Au4I3Cl in Cmm2
functional: rev-vdW-DF2
cell volume V: 492.0 Å³
number of atoms in the cell: 16

LaPd₂Al₂ in P4/nmm, No. 129
functional: r2SCAN
unit cell volume: 197.2 Å³
number of atoms in the cell: 10
volume per atom: 19.72 Å³

Pt₆Zn₂PbSb₃ in Pm, No. 6
functional: HSE06
conventional cell volume: 233.6 Å³
number of formula units Z: 1

Ca₉Te₂SeC₉ in P6̄2m, No. 189
functional: PBEsol
unit cell volume (21 atoms): 409.0 Å³
volume per atom: 19.48 Å³